According to PBEsol, tetragonal NbRu8 in I4/mmm, No. 139 has a density of states within about 0.2 eV of the Fermi level of 1.128 states/eV per atom.
At the r2SCAN+rVV10 level, monoclinic Br8Hg3K2 in C2/m, No. 12 shows an energy above hull of 39 meV/atom, a cohesive energy of 2.19 eV/atom, a density of 4.87 g/cm³ and a formation energy with spin-orbit coupling of -0.957 eV/atom.